Calculated properties

[DFT (r2SCAN)] BaCoO3 (No. 194): conventional cell volume = 246.0 Å³, number of formula units Z = 4
[DFT (PBEsol)] MgZnTe2 (No. 160): cell volume V (hexagonal axes) = 367.2 Å³, number of formula units Z = 3
[SevenNet-0 (machine-learned potential)] Ba6Bi2SbBr3 (C2/m): unit cell volume (24 atoms) = 1017 Å³
[r2SCAN+rVV10] Li2InAlSe2S2 (C2): unit cell volume (16 atoms) = 357.5 Å³
[DFT (r2SCAN)] La2PbHfO6 (No. 123) (remark: doubtful): volume of the conventional unit cell = 153.3 Å³, number of atoms in the cell = 10, volume per atom = 15.33 Å³
[r2SCAN+D4] Hf(CN2)2 (P2/m): cell volume (7 atoms) = 107.0 Å³, volume per atom = 15.29 Å³
[DFT (PBEsol)] KLaHfBiO6 (No. 216): unit cell volume = 592.0 Å³, number of formula units Z = 4
[DFT (r2SCAN)] Y3SeS2 (No. 71): cell volume (Z = 2) = 264.2 Å³, volume per atom = 22.02 Å³